Computed values

formula  system  theory  remark  result
a-La–Al–O (20 at.% La, 20 at.% Al and 60 at.% O)  Cl substituting for O, averaged over sites  HSE06 hybrid DFT  this method failed its lab check; a learned potential made the glass; only 2 of 6 sites gave a value  effective correlation energy U (charge 0) -0.40 eV
a-Al–O (40 at.% Al and 60 at.% O)  Co substituting for Al, averaged over sites  HSE06 hybrid DFT  this method failed its lab check; a learned potential made the glass  effective correlation energy U (charge -1) 3.47 eV